cubic AlB3P4 (P-43m); PET-OMat-S (machine-learned potential); unit cell volume 111.9 Å³; number of formula units Z 1; volume per atom 13.98 Å³
MnSeO4 (Cmcm); PBE; unit cell volume (Z = 4) 327.6 Å³
Pb2AlNbO6 (P4/mmm); MACE-MPA-0 (machine-learned potential); unit cell volume 128.1 Å³; number of atoms in the cell 10
Ag2NiSiTe4 (I-42m); r²SCAN; unit cell volume (16 atoms) 447.4 Å³; volume per atom 27.96 Å³
monoclinic Cu2BiO3 (P21/c); r²SCAN; unit cell volume 323.3 Å³; number of formula units Z 4; volume per atom 13.47 Å³
tetragonal Rb4CuHg3F12 (I4/mmm); r²SCAN; unit cell volume (Z = 2) 707.6 Å³; volume per atom 17.69 Å³
monoclinic PtCoGeSi (P21/m); PET-OMat-S (machine-learned potential); unit cell volume (Z = 2) 114.4 Å³
orthorhombic La3GeS2 (Immm); PBEsol; unit cell volume 314.7 Å³; number of atoms in the cell 12
monoclinic Ni2TiSiO6 (Pm); r²SCAN+U; unit cell volume (80 atoms) 826.4 Å³
trigonal NaCuFeTeSe (P3m1); PET-OMat-S (machine-learned potential); unit cell volume (Z = 3) 335.3 Å³
GaScN2 (R3m); MACE-MPA-0 (machine-learned potential); unit cell volume (hexagonal axes) 158.7 Å³; number of formula units Z 3
CdSn4Se5 (I4/m); PET-MAD-S 1.6 (machine-learned potential); unit cell volume 532.1 Å³; number of atoms in the cell 20
RuCoAl2 (P4/mmm); PBEsol; unit cell volume 49.28 Å³; number of formula units Z 1
Zr3Cu2 (P4/mmm); r²SCAN; unit cell volume 185.4 Å³; number of atoms in the cell 10
rhombohedral Ra2MnB6O12 (R-3); r²SCAN+U; unit cell volume (hexagonal axes) 771.8 Å³; number of atoms in the cell 63
ZrRuSi (F-43m); PBEsol; unit cell volume 215.9 Å³; number of atoms in the cell 12
rhombohedral AlSc4N5 (R-3m); PBEsol; unit cell volume (hexagonal axes) 318.6 Å³; number of atoms in the cell 30
rhombohedral Hg4ZnTe5 (R3m); PBEsol; unit cell volume (hexagonal axes) 997.4 Å³; number of formula units Z 3; volume per atom 33.25 Å³
TlCr(SO4)2 (P-3m1); r²SCAN; unit cell volume 179.6 Å³; number of formula units Z 1
hexagonal Ti6Ge2Pt (P-62m); HSE06; unit cell volume (Z = 1) 146.2 Å³
triclinic HfCr3C2N2 (P-1); HSE06; unit cell volume (Z = 1) 72.76 Å³
monoclinic calcium orthogermanate (P21/c); r²SCAN; unit cell volume (28 atoms) 367.7 Å³
HZO (I-4m2); r²SCAN; unit cell volume (12 atoms) 169.2 Å³; volume per atom 14.10 Å³
monoclinic Ta4Nb3Te14 (C2/m); r²SCAN+rVV10; unit cell volume (126 atoms) 3368 Å³